monoclinic WCoPt₆ [C2/m]
functional: r²SCAN
average net Bader charge per W atom: 1.46 e
average net Bader charge per Co atom: 0.73 e
average net Bader charge per Pt atom: -0.36 e

tetragonal Mn₃Pt [I4/mmm]
functional: r²SCAN
average net Bader charge per Mn atom: 0.56 e
average net Bader charge per Pt atom: -1.67 e